DFT results

When GaNOZn (Pmc2$_1$) is calculated with DFT-r2SCAN, the formation energy is -1.08 eV per atom.
When BaGe$_2$NiRu (I$\bar{4}$m2) is calculated with DFT-PBEsol, the formation energy is -0.48 eV per atom.